Calculated properties

Y4Ru7Ge6 (space group Im-3m) | DFT-r2SCAN | EFG V_zz (Y) 10.4 ×10²¹ V/m² | η_Q(Y) 0.00 | EFG V_zz (Ge) 3.80 ×10²¹ V/m² | η_Q(Ge) 0.00 | modulus of the germanium nuclear quadrupole coupling e²Qq/h 18.0 MHz | highest-frequency Ge NQR line 3.00 MHz
BaCs2O12P4 (space group I-4) | DFT-r2SCAN | EFG V_zz (Cs) -6.60 ×10²¹ V/m² | η_Q(Cs) 0.33 | modulus of the cesium nuclear quadrupole coupling e²Qq/h 0.547 MHz | highest-frequency Cs NQR line 0.116 MHz | EFG V_zz (Ba) -5.80 ×10²¹ V/m² | η_Q(Ba) 0.00
Na2P2S6 (space group P21/m) | DFT-r2SCAN | EFG V_zz (Na) 0.67 ×10²¹ V/m² | η_Q(Na) 0.25 | modulus of the sodium nuclear quadrupole coupling e²Qq/h 1.69 MHz | highest-frequency Na NQR line 0.856 MHz
ruthenium monoboride (RuB) (space group P63/mmc) | DFT-r2SCAN | EFG V_zz (Ru) -5.81 ×10²¹ V/m² | η_Q(Ru) 0.00 | modulus of the ruthenium nuclear quadrupole coupling e²Qq/h 64.6 MHz | highest-frequency Ru NQR line 19.4 MHz | EFG V_zz (B) -0.54 ×10²¹ V/m² | η_Q(B) 0.00
lithium protactinium fluoride LiPaF6 (space group R-3) | DFT-r2SCAN | EFG V_zz (Li) -0.008 ×10²¹ V/m² | η_Q(Li) 0.00 | modulus of the lithium nuclear quadrupole coupling e²Qq/h 0.0081 MHz | highest-frequency Li NQR line 0.0041 MHz | EFG V_zz (Pa) -2.22 ×10²¹ V/m² | η_Q(Pa) 0.00
cesium sodium thallium antimonide Cs2NaTlSb2 (space group Ibam) | r2SCAN+rVV10 | EFG V_zz (Cs) -3.64 ×10²¹ V/m² | η_Q(Cs) 0.20 | modulus of the cesium nuclear quadrupole coupling e²Qq/h 0.302 MHz | highest-frequency Cs NQR line 0.064 MHz | EFG V_zz (Na) 0.62 ×10²¹ V/m² | η_Q(Na) 0.53
lanthanum magnesium indium oxide LaMgIn4O8 (space group R3m) | DFT-r2SCAN | EFG V_zz (La) 3.99 ×10²¹ V/m² | η_Q(La) 0.00 | modulus of the lanthanum nuclear quadrupole coupling e²Qq/h 19.9 MHz | highest-frequency La NQR line 4.26 MHz | EFG V_zz (Mg) -0.65 ×10²¹ V/m² | η_Q(Mg) 0.00
strontium copper palladium fluoride SrCuPdF6 (space group C2) | r2SCAN+U | EFG V_zz (Sr) -2.56 ×10²¹ V/m² | η_Q(Sr) 0.14 | modulus of the strontium nuclear quadrupole coupling e²Qq/h 18.9 MHz | highest-frequency Sr NQR line 3.14 MHz | EFG V_zz (Cu) 29.9 ×10²¹ V/m² | η_Q(Cu) 0.02
Sc-Pd-Ga compound ScPdGa5 (space group P4/mmm) | DFT-r2SCAN | EFG V_zz (Sc) -1.06 ×10²¹ V/m² | η_Q(Sc) 0.00 | modulus of the scandium nuclear quadrupole coupling e²Qq/h 5.64 MHz | highest-frequency Sc NQR line 1.21 MHz | EFG V_zz (Pd) -0.29 ×10²¹ V/m² | η_Q(Pd) 0.00
C12H12Cl4N2Pt (space group P-1) | r2SCAN+rVV10 | EFG V_zz (N) 1.88 ×10²¹ V/m² | η_Q(N) 0.40 | modulus of the nitrogen nuclear quadrupole coupling e²Qq/h 0.929 MHz | highest-frequency N NQR line 0.790 MHz
LaS6Sb3 (space group P21/m) | r2SCAN+rVV10 | EFG V_zz (La) -4.01 ×10²¹ V/m² | η_Q(La) 0.43 | modulus of the lanthanum nuclear quadrupole coupling e²Qq/h 20.0 MHz | highest-frequency La NQR line 4.20 MHz
gadolinium ruthenium iridium silicide GdRuIrSi2 (space group I-4m2) | DFT-r2SCAN | EFG V_zz (Si) 1.36 ×10²¹ V/m² | η_Q(Si) 0.53
AgO4STl (space group P63) | DFT-r2SCAN | EFG V_zz (Tl) -5.88 ×10²¹ V/m² | η_Q(Tl) 0.00 | EFG V_zz (Ag) 9.53 ×10²¹ V/m² | η_Q(Ag) 0.00 | EFG V_zz (S) -0.55 ×10²¹ V/m² | η_Q(S) 0.00
Ag-In compound Ag3In (space group Pmmn) | DFT-r2SCAN | EFG V_zz (In) -0.44 ×10²¹ V/m² | η_Q(In) 0.77 | modulus of the indium nuclear quadrupole coupling e²Qq/h 8.22 MHz | highest-frequency In NQR line 1.30 MHz
CrPm6S14Si2 (space group P1) | DFT-r2SCAN | EFG V_zz (Cr) -5.85 ×10²¹ V/m² | η_Q(Cr) 0.15 | modulus of the chromium nuclear quadrupole coupling e²Qq/h 21.2 MHz | highest-frequency Cr NQR line 10.7 MHz
BaCuS2ScTe (space group Cmcm) | r2SCAN+rVV10 | EFG V_zz (Te) 6.15 ×10²¹ V/m² | η_Q(Te) 0.61 | EFG V_zz (S) 3.18 ×10²¹ V/m² | η_Q(S) 0.76 | modulus of the sulfur nuclear quadrupole coupling e²Qq/h 5.33 MHz | highest-frequency S NQR line 2.91 MHz